Computed values

Within r²SCAN, π-ErBO3 (300 K) is found to have a lattice thermal conductivity (a) of 5.2 W/(m K), a lattice thermal conductivity (b) of 5.2 W/(m K) and a lattice thermal conductivity (c) of 6.3 W/(m K). Within r²SCAN, La2ScSbO7 [Imma] (at 600 K) is found to have a lattice thermal conductivity (a) of 1.8 W/(m K), a lattice thermal conductivity (b) of 2.3 W/(m K) and a lattice thermal conductivity (c) of 1.8 W/(m K). K2CaZrSe4 [P2/m, No. 10] (600 K) was studied in r2SCAN+rVV10, where its lattice thermal conductivity equals 1.5 W/(m K), its isotopically pure lattice thermal conductivity equals 1.5 W/(m K), its lattice thermal conductivity in 100 nm grains equals 1.3 W/(m K), its lattice thermal diffusivity equals 1.0 mm²/s, its isochoric heat capacity equals 1.49 MJ/(m³ K) and its heat capacity weighted anharmonic linewidth percent of frequency equals 5.2. Within r²SCAN, CoSi3P3 [P2_1, No. 4] (300 K) is found to have a lattice thermal conductivity of 32 W/(m K), an isotopically pure lattice thermal conductivity of 32 W/(m K), a lattice thermal conductivity in 100 nm grains of 13 W/(m K), a lattice thermal diffusivity of 15 mm²/s, an isochoric heat capacity of 2.18 MJ/(m³ K) and a heat capacity weighted anharmonic linewidth percent of frequency of 0.24. BaAlGeF [P4/nmm] (at 600 K) was studied in r²SCAN, where its lattice thermal conductivity equals 2.8 W/(m K), its isotopically pure lattice thermal conductivity equals 2.8 W/(m K), its lattice thermal conductivity in 100 nm grains equals 2.2 W/(m K), its lattice thermal diffusivity equals 1.5 mm²/s, its isochoric heat capacity equals 1.84 MJ/(m³ K) and its heat capacity weighted anharmonic linewidth percent of frequency equals 3.1. Within r²SCAN, HfTi2Ni4Sb4 [I-42m, No. 121] (600 K) is found to have a lattice thermal conductivity of 4.3 W/(m K), an isotopically pure lattice thermal conductivity of 4.4 W/(m K), a lattice thermal conductivity in 100 nm grains of 2.9 W/(m K), a lattice thermal diffusivity of 2.0 mm²/s, an isochoric heat capacity of 2.16 MJ/(m³ K) and a heat capacity weighted anharmonic linewidth percent of frequency of 1.2. Within r2SCAN+rVV10, GdUH2I4 [P-6m2, No. 187] (600 K) is found to have a lattice thermal conductivity of 2.4 W/(m K), an isotopically pure lattice thermal conductivity of 2.4 W/(m K), a lattice thermal conductivity in 100 nm grains of 1.8 W/(m K), a lattice thermal diffusivity of 1.7 mm²/s, an isochoric heat capacity of 1.38 MJ/(m³ K) and a heat capacity weighted anharmonic linewidth percent of frequency of 5.5. Fr2VCl6 [I4/mmm, No. 139] (300 K) was studied in r2SCAN+U+rVV10, where its lattice thermal conductivity (a) equals 0.99 W/(m K), its lattice thermal conductivity (b) equals 0.99 W/(m K) and its lattice thermal conductivity (c) equals 0.89 W/(m K). Within r²SCAN, Sr2EuRuO6 [P2_1/c, No. 14] (300 K) is found to have a lattice thermal conductivity of 3.1 W/(m K), an isotopically pure lattice thermal conductivity of 3.1 W/(m K), a lattice thermal conductivity in 100 nm grains of 2.3 W/(m K), a lattice thermal diffusivity of 1.2 mm²/s, an isochoric heat capacity of 2.45 MJ/(m³ K) and a heat capacity weighted anharmonic linewidth percent of frequency of 2.8. chalcopyrite MgGeP2 (600 K) was studied in r²SCAN, where its lattice thermal conductivity (a) equals 10 W/(m K), its lattice thermal conductivity (b) equals 10 W/(m K) and its lattice thermal conductivity (c) equals 12 W/(m K). 9R-BaSiO3 (300 K) was studied in r²SCAN, where its lattice thermal conductivity equals 4.2 W/(m K), its isotopically pure lattice thermal conductivity equals 4.2 W/(m K), its lattice thermal conductivity in 100 nm grains equals 3.2 W/(m K), its lattice thermal diffusivity equals 1.6 mm²/s, its isochoric heat capacity equals 2.55 MJ/(m³ K) and its heat capacity weighted anharmonic linewidth percent of frequency equals 5.4. Within r²SCAN, MgZnF4 [Pnc2] (at 300 K) is found to have a lattice thermal conductivity (a) of 6.4 W/(m K), a lattice thermal conductivity (b) of 5.9 W/(m K) and a lattice thermal conductivity (c) of 6.7 W/(m K).